DFT results

Task: estimate the r²SCAN result for a (110)-oriented cubic F6InNb surface [Fm-3m] (2 F termination above InNbF2, from the bulk band edges).
Answer: surface electron affinity 4.30 eV

Task: estimate the r²SCAN result for tetragonal Al3BCr8 [P422].
Answer: formation energy 0.37 eV per atom

Q: What does r²SCAN give for monoclinic C3Ga3Mo2Zr4 [C2/c]?
A: The resistivity times mean free path along worst axis is 49.6 ×10⁻¹⁶ Ω m².

Q: What does r2SCAN with HSE06 band edges give for the Cl_{O} defect in monoclinic O9Sr3W2 [C2/c] (at (0.16, 0.01, 0.41), Wyckoff 8f) (remark: further charges may be stable)?
A: The transition level above valence band (+1/0) is 3.47 eV and the transition level below conduction band (+1/0) is 0.83 eV.